Calculated properties

Compound  Symmetry  Theory  Result
GaPtV2  P4/mmm  r²SCAN  elastic tensor component C11 183 GPa; elastic tensor component C12 175 GPa; elastic tensor component C13 128 GPa; elastic tensor component C33 267 GPa; elastic tensor component C44 102 GPa; elastic tensor component C66 106 GPa
SnMnS4  P2/m  r²SCAN+rVV10  elastic tensor component C46 -1.7 GPa
Cu2SiSeS2  Imm2  r²SCAN  elastic tensor component C44 50.4 GPa; elastic tensor component C55 45.8 GPa; elastic tensor component C66 22.7 GPa
GaAu4  Cmmm  r²SCAN  elastic tensor component C44 18.7 GPa; elastic tensor component C55 34.3 GPa; elastic tensor component C66 17.5 GPa